First-principles data

Within r2SCAN, CrRh6In5 in Cmmm is found to have a number of 5p electrons per indium atom in filled states of 2.0 and a barycentre of the filled part of the In 5p band referenced to the Fermi energy of -4.05 eV.

Within r2SCAN+rVV10, C21H16N2O in Cc is found to have a number of 2p electrons per carbon atom in filled states of 2.7, a band center ε_2p − E_VBM of occupied C states of -5.52 eV, a number of 1s electrons per hydrogen atom in filled states of 0.7, a band center ε_1s − E_VBM of occupied H states of -6.82 eV, a number of 2p electrons per oxygen atom in filled states of 4.7 and a band center ε_2p − E_VBM of occupied O states of -4.25 eV.

Within r2SCAN, V4Ga2CN in P-3m1 is found to have a number of 3d electrons per vanadium atom in filled states of 3.8, a barycentre of the filled part of the V 3d band referenced to the Fermi energy of -2.65 eV, a number of 4s electrons per gallium atom in filled states of 1.1, a barycentre of the filled part of the Ga 4s band referenced to the Fermi energy of -6.81 eV, a number of 4p electrons per gallium atom in filled states of 2.3 and a barycentre of the filled part of the Ga 4p band referenced to the Fermi energy of -3.63 eV.

Rh5Cu in Cm was studied in r2SCAN, where its number of 4d electrons per rhodium atom in filled states equals 8.2, its barycentre of the filled part of the Rh 4d band referenced to the Fermi energy equals -3.08 eV, its number of 3d electrons per copper atom in filled states equals 9.7 and its barycentre of the filled part of the Cu 3d band referenced to the Fermi energy equals -2.64 eV.

KGaAl2Br8 in R-3 was studied in r2SCAN+rVV10, where its number of 3p electrons per potassium atom in filled states equals 6.0, its band center ε_3p − E_VBM of occupied K states equals -12.90 eV, its number of 4s electrons per gallium atom in filled states equals 2.0, its band center ε_4s − E_VBM of occupied Ga states equals -2.60 eV, its number of 4p electrons per gallium atom in filled states equals 0.8 and its number of 3p electrons per aluminum atom in filled states equals 1.6.

Within r2SCAN, Sm2O3 in C2/m is found to have a number of 5d electrons per samarium atom in filled states of 1.2, a band center ε_5d − E_VBM of occupied Sm states of -1.99 eV, a number of 2p electrons per oxygen atom in filled states of 4.9 and a band center ε_2p − E_VBM of occupied O states of -1.38 eV.

Within r2SCAN, LiBaLuO3 in Cmcm is found to have a number of 5p electrons per barium atom in filled states of 5.9, a band center ε_5p − E_VBM of occupied Ba states of -11.11 eV, a number of 5d electrons per lutetium atom in filled states of 1.3, a band center ε_5d − E_VBM of occupied Lu states of -2.27 eV, a number of 4f electrons per lutetium atom in filled states of 14 and a band center ε_4f − E_VBM of occupied Lu states of -1.70 eV.

YPd2Ga3 in Cmcm was studied in r2SCAN, where its number of 4p electrons per gallium atom in filled states equals 2.2 and its barycentre of the filled part of the Ga 4p band referenced to the Fermi energy equals -3.50 eV.

MnGaCr2Te6 in R3 was studied in r2SCAN+rVV10, where its number of 3d electrons per manganese atom in filled states equals 5.4, its barycentre of the filled part of the Mn 3d band referenced to the Fermi energy equals -3.62 eV, its number of 4s electrons per gallium atom in filled states equals 1.2, its barycentre of the filled part of the Ga 4s band referenced to the Fermi energy equals -6.91 eV, its number of 4p electrons per gallium atom in filled states equals 1.9 and its number of 3d electrons per chromium atom in filled states equals 4.9.

CsUTiSe5 in Pmma was studied in r2SCAN+rVV10, where its number of 5p electrons per cesium atom in filled states equals 6.0, its barycentre of the filled part of the Cs 5p band referenced to the Fermi energy equals -8.29 eV, its number of 6d electrons per uranium atom in filled states equals 2.5, its number of 5f electrons per uranium atom in filled states equals 2.9, its barycentre of the filled part of the U 5f band referenced to the Fermi energy equals -0.79 eV and its number of 3d electrons per titanium atom in filled states equals 2.7.

Ca2Pd5Ga2Al in P4/mbm was studied in r2SCAN, where its number of 3p electrons per aluminum atom in filled states equals 2.3 and its barycentre of the filled part of the Al 3p band referenced to the Fermi energy equals -3.06 eV.

Within r2SCAN, Ba3In4O9 in R32 is found to have a number of 2p electrons per oxygen atom in filled states of 5.1 and a band center ε_2p − E_VBM of occupied O states of -1.52 eV.

Within r2SCAN+rVV10, Ca3LuSb3 in Cc is found to have a number of 5d electrons per lutetium atom in filled states of 2.0, a number of 4f electrons per lutetium atom in filled states of 14, a band center ε_4f − E_VBM of occupied Lu states of -5.69 eV, a number of 5s electrons per antimony atom in filled states of 1.7, a band center ε_5s − E_VBM of occupied Sb states of -9.00 eV and a number of 5p electrons per antimony atom in filled states of 4.6.

Within r2SCAN, YMg5Ag in Cmcm is found to have a number of 4d electrons per yttrium atom in filled states of 2.7, a barycentre of the filled part of the Y 4d band referenced to the Fermi energy of -1.48 eV, a number of 4d electrons per silver atom in filled states of 9.8 and a barycentre of the filled part of the Ag 4d band referenced to the Fermi energy of -5.53 eV.

Within r2SCAN+U, Ba2YCrO6 in Fm-3m is found to have a number of 2p electrons per oxygen atom in filled states of 5.0 and a band center ε_2p − E_VBM of occupied O states of -2.23 eV.

Within r2SCAN, CaIn5Ga in P4/mmm is found to have a number of 5s electrons per indium atom in filled states of 1.3, a barycentre of the filled part of the In 5s band referenced to the Fermi energy of -4.99 eV, a number of 5p electrons per indium atom in filled states of 1.9, a barycentre of the filled part of the In 5p band referenced to the Fermi energy of -3.18 eV, a number of 4s electrons per gallium atom in filled states of 1.1 and a barycentre of the filled part of the Ga 4s band referenced to the Fermi energy of -6.47 eV.

Within r2SCAN+U, ponomarevite (K4Cu4OCl10) is found to have a number of 3p electrons per chlorine atom in filled states of 5.6 and a band center ε_3p − E_VBM of occupied Cl states of -1.77 eV.

NaTl2IrCl6 in Fm-3m was studied in r2SCAN+rVV10, where its number of 6s electrons per thallium atom in filled states equals 2.0, its band center ε_6s − E_VBM of occupied Tl states equals -3.89 eV, its number of 6p electrons per thallium atom in filled states equals 0.7, its number of 5d electrons per iridium atom in filled states equals 7.4, its band center ε_5d − E_VBM of occupied Ir states equals -2.27 eV and its number of 3p electrons per chlorine atom in filled states equals 5.4.

Within r2SCAN, La8PdZn2 in C2/m is found to have a number of 5d electrons per lanthanum atom in filled states of 2.4, a barycentre of the filled part of the La 5d band referenced to the Fermi energy of -1.16 eV, a number of 4f electrons per lanthanum atom in filled states of 0.1, a barycentre of the filled part of the La 4f band referenced to the Fermi energy of -0.92 eV, a number of 4d electrons per palladium atom in filled states of 9.2 and a barycentre of the filled part of the Pd 4d band referenced to the Fermi energy of -3.42 eV.

WMo7 in R-3m was studied in r2SCAN, where its number of 5d electrons per tungsten atom in filled states equals 4.8, its barycentre of the filled part of the W 5d band referenced to the Fermi energy equals -3.07 eV, its number of 4d electrons per molybdenum atom in filled states equals 5.1 and its barycentre of the filled part of the Mo 4d band referenced to the Fermi energy equals -2.99 eV.

nickelaustinite CaNi(AsO4)(OH) was studied in r2SCAN+U, where its number of 3d electrons per nickel atom in filled states equals 8.2, its band center ε_3d − E_VBM of occupied Ni states equals -2.67 eV, its number of 1s electrons per hydrogen atom in filled states equals 0.3, its band center ε_1s − E_VBM of occupied H states equals -6.66 eV, its number of 4s electrons per arsenic atom in filled states equals 0.5 and its band center ε_4s − E_VBM of occupied As states equals -9.42 eV.

Within r2SCAN+U, Tl2ZnNp3O12 in P-1 is found to have a number of 6d electrons per neptunium atom in filled states of 1.7, a band center ε_6d − E_VBM of occupied Np states of -3.61 eV, a number of 5f electrons per neptunium atom in filled states of 3.5, a band center ε_5f − E_VBM of occupied Np states of -1.99 eV, a number of 2p electrons per oxygen atom in filled states of 4.5 and a band center ε_2p − E_VBM of occupied O states of -2.48 eV.

Ca2La2In2N in I4_1/amd was studied in r2SCAN, where its number of 5d electrons per lanthanum atom in filled states equals 2.0, its barycentre of the filled part of the La 5d band referenced to the Fermi energy equals -2.08 eV, its number of 4f electrons per lanthanum atom in filled states equals 0.2, its barycentre of the filled part of the La 4f band referenced to the Fermi energy equals -2.19 eV, its number of 5s electrons per indium atom in filled states equals 1.3 and its barycentre of the filled part of the In 5s band referenced to the Fermi energy equals -5.60 eV.

Within r2SCAN, Sc5Si2Sb2 in Cmce is found to have a number of 5p electrons per antimony atom in filled states of 4.0 and a barycentre of the filled part of the Sb 5p band referenced to the Fermi energy of -3.03 eV.

Within r2SCAN, Zr4GaSi in P4/mcc is found to have a number of 4d electrons per zirconium atom in filled states of 3.1, a barycentre of the filled part of the Zr 4d band referenced to the Fermi energy of -1.22 eV, a number of 4s electrons per gallium atom in filled states of 1.1, a barycentre of the filled part of the Ga 4s band referenced to the Fermi energy of -6.34 eV, a number of 4p electrons per gallium atom in filled states of 2.5 and a barycentre of the filled part of the Ga 4p band referenced to the Fermi energy of -2.01 eV.

Sr3CaLa2Te6 in C2/m was studied in r2SCAN+rVV10, where its number of 5d electrons per lanthanum atom in filled states equals 2.2, its number of 4f electrons per lanthanum atom in filled states equals 0.2, its barycentre of the filled part of the La 4f band referenced to the Fermi energy equals -2.63 eV, its number of 5s electrons per tellurium atom in filled states equals 1.7, its barycentre of the filled part of the Te 5s band referenced to the Fermi energy equals -12.09 eV and its number of 5p electrons per tellurium atom in filled states equals 5.0.

Within r2SCAN, LiIrTl2H6 in P-3m1 is found to have a number of 5d electrons per iridium atom in filled states of 8.0, a band center ε_5d − E_VBM of occupied Ir states of -2.07 eV, a number of 6s electrons per thallium atom in filled states of 1.9, a band center ε_6s − E_VBM of occupied Tl states of -3.78 eV, a number of 6p electrons per thallium atom in filled states of 0.9 and a band center ε_6p − E_VBM of occupied Tl states of -2.97 eV.

SrPbSn2Cl8 in P-1 was studied in r2SCAN+rVV10, where its number of 3p electrons per chlorine atom in filled states equals 5.5 and its band center ε_3p − E_VBM of occupied Cl states equals -2.29 eV.

Within r2SCAN, Rh6Ga5Ge in Cmmm is found to have a number of 4d electrons per rhodium atom in filled states of 8.4, a barycentre of the filled part of the Rh 4d band referenced to the Fermi energy of -3.12 eV, a number of 4s electrons per gallium atom in filled states of 1.0, a barycentre of the filled part of the Ga 4s band referenced to the Fermi energy of -8.09 eV, a number of 4p electrons per gallium atom in filled states of 2.0 and a barycentre of the filled part of the Ga 4p band referenced to the Fermi energy of -4.86 eV.

manganese disulfide in P2_1/m was studied in r2SCAN+rVV10, where its number of 3d electrons per manganese atom in filled states equals 5.3, its band center ε_3d − E_VBM of occupied Mn states equals -3.69 eV, its number of 3p electrons per sulfur atom in filled states equals 4.5 and its band center ε_3p − E_VBM of occupied S states equals -3.32 eV.

Within r2SCAN, Sr3C3H2 in Cmcm is found to have a number of 2p electrons per carbon atom in filled states of 3.6, a band center ε_2p − E_VBM of occupied C states of -3.42 eV, a number of 1s electrons per hydrogen atom in filled states of 1.6 and a band center ε_1s − E_VBM of occupied H states of -3.21 eV.

Yb2Cu2In in P4/mbm was studied in r2SCAN, where its number of 5s electrons per indium atom in filled states equals 1.0, its barycentre of the filled part of the In 5s band referenced to the Fermi energy equals -5.69 eV, its number of 5p electrons per indium atom in filled states equals 2.2 and its barycentre of the filled part of the In 5p band referenced to the Fermi energy equals -2.11 eV.